DFT results

## I-42d MgSiAs2(001) on I-42d CdSnP2(100)
r2SCAN+rVV10 results
work of separation: 2.48 J/m²
shortest distance across: 2.20 Å